DFT results

Cu4WO5 (space group P-42m) by DFT-r2SCAN → net magnetic moment 0.00 μB per formula unit
SrMg7P (space group I4mm) by DFT-r2SCAN → net magnetic moment 0.00 μB per formula unit
triclinic HfSc₃Y (space group P1̄) by DFT-r2SCAN → net magnetic moment 0.00 μB per formula unit
tetragonal Cd₂CaGe₂ (space group I4/mmm) by DFT-r2SCAN → net magnetic moment 0.00 μB per formula unit
monoclinic tungsten(IV) chloride (space group P2₁/c) by r²SCAN+rVV10 → net magnetic moment 0.00 μB per formula unit
monoclinic anhydrous beryllium sulfate (space group Pc) by DFT-HSE06 → net magnetic moment 0.00 μB per formula unit
orthorhombic tungsten(VI) dioxydiiodide (space group Imm2) by r²SCAN+rVV10 → net magnetic moment 0.00 μB per formula unit
orthorhombic MnSrO₂I (space group Cmcm) by r²SCAN+U → net magnetic moment 0.00 μB per formula unit